Simulation summary

With AFQMC on cohesion (against r2SCAN), we obtain for calcite-type BO3Sc [R-3c] an auxiliary-field quantum Monte Carlo correction to the cohesive energy of -0.05 eV/atom.